Simulation summary

At the r2SCAN+rVV10 level, C3H11N6O3PS2 (space group P-1, #2) shows a 44 component of the elastic stiffness tensor in Voigt notation of 9.4 GPa, a 55 component of the elastic stiffness tensor in Voigt notation of 14.8 GPa, a 66 component of the elastic stiffness tensor in Voigt notation of 8.9 GPa, a 14 component of the elastic stiffness tensor in Voigt notation of -1.0 GPa, a 15 component of the elastic stiffness tensor in Voigt notation of -8.9 GPa and a 16 component of the elastic stiffness tensor in Voigt notation of 2.9 GPa.

According to DFT-r2SCAN, V12CuGe3 (space group Pmmm, #47) (remark: metallic, and in good metals electrons carry most of the heat) has a Pugh's ductility index (B/G) of 2.07, a longitudinal speed of sound of 6.23 km/s, a vt of 3.38 km/s, a mean sound speed of 3.77 km/s, a θ_Debye of 474 K and a lower limit of lattice thermal conductivity of 1.3 W/m-K.

According to r2SCAN shifted to the HSE06 gap, ZnGa2Se3S (space group P1, #1) has a calculated absorption onset relative to the band gap of 0.04 eV, an energy at which direct absorption first reaches 10 per micrometre of 3.57 eV, an optical absorption coefficient for vertical transitions at a wavelength of 589 nm of 0.00 per μm and a limiting efficiency of a 0.5-micrometre-thick solar cell based on the direct absorption spectrum of 7.8 %.

At the DFT-r2SCAN level, ZrTiN (space group Pmmn, #59) shows a Drude plasma frequency in the a direction of 4.6 eV, an ωp (E ∥ b) of 3.7 eV and an ωp (E ∥ c) of 3.2 eV.